Formula; Symmetry; Functional; Remark; Total magnetic moment [μB/formula unit]
LiF·2H2O; P41212; r²SCAN+rVV10; -; 0.00
Mn3Cu3CdAl5; P4mm; WC; another spin order may be lower; 6.56
Hf4C3N; R-3m; r2SCAN; -; 0.00
Br3MnRb; Pm-3m; r²SCAN+U+rVV10; -; 0.00